r²SCAN+rVV10 run on tetragonal K2GaI5 (space group I4mm) finished: m*_DOS (electrons) = 0.52 mₑ, effective density of states in the conduction band at room temperature = 9.4e+18 cm⁻³, energy separation between the two lowest conduction bands = 2.13 eV, hole eff. mass = 1.0 mₑ, mdh* = 3.3 mₑ, effective density of states in the valence band at room temperature = 1.5e+20 cm⁻³
r²SCAN run on orthorhombic TaVMn2 (space group Pmma) finished: plasma frequency = 4.29 eV, rms band velocity at the Fermi level = 4.32 ×10⁵ m/s, product of resistivity and mean free path = 12.8 ×10⁻¹⁶ Ω m², ωp,min = 3.71 eV, plasma frequency along the direction where it is highest = 4.68 eV, electrical resistivity times electron mean free path (ρ·λ) for transport along the best axis = 10.2 ×10⁻¹⁶ Ω m²
HSE06 run on monoclinic BaCd(SO4)2 (space group C2/m) finished: computed electronic band gap = 6.35 eV
PBEsol+DMFT at 600 K with a fixed double counting run on NiRh2Te4 (space group C2/m) finished: smaller of the magnetic-ion shares of the valence and conduction band edge states in DMFT, taken as 0 when no gap exists or a wide band sets it = 0.00 %